Calculated properties

When Bi2CuF12 in P-1 is calculated with r²SCAN+rVV10, the Js is 0.059 T.

When MoPd3Pt4 in I4/mmm is calculated with r2SCAN meta-GGA, the Js is 0.046 T and the spin polarization P at the Fermi energy is 13 %.

When Cs4US4 in I-42m is calculated with r²SCAN+rVV10, the Js is 0.065 T.

We ran r²SCAN+U on LaTi6O12 in Cm and found that its Js is 0.16 T.